Formula; Space group; Functional; net spin moment [μB per atom]
CrPtSb; F-43m; PBE; 1.06
hexagonal Au2CdIn2; P6_3/mmc; r2SCAN; 0.00